First-principles data

Compound & Space group & System & Method & Result \\
\hline
KCaMnBr5 & C2/c & - & r2SCAN+U+rVV10 & energy above the convex hull 56 meV/atom; density 3.27 g/cm^3 \\
MoSSe & R3m & - & r2SCAN+D3(BJ) & me* 0.66 m0 \\
Br1 F2 K1 Sn1 & P2₁/m & - & r2SCAN+rVV10 & me* 0.77 m0 \\
Ca(N3)2 & Fddd & (010) surface, ending in 2 N over CaN2, from the bulk band edges & r2SCAN & CBM depth below vacuum 2.50 eV \\
Fe6 Mn1 Si1(111) surface & Cmmm & - & r2SCAN & surface energy per unit area 2.42 J/m2 \\
LuCrO4 & I4122 & - & r2SCAN+U & phonon free energy at 50 K 69 meV/atom; phonon free energy at 100 K 67 meV/atom; phonon free energy at 200 K 57 meV/atom; phonon free energy at 298 K 39 meV/atom; phonon free energy at 600 K -50 meV/atom; phonon free energy at 1000 K -224 meV/atom \\
FeNF2 & C2/m & - & r2SCAN+U+rVV10 and HSE06 & static εr 3.5 \\
Ge2 Mn3 Ni7 & I4/mmm & - & r2SCAN & net magnetization 1.28 Bohr magnetons per atom \\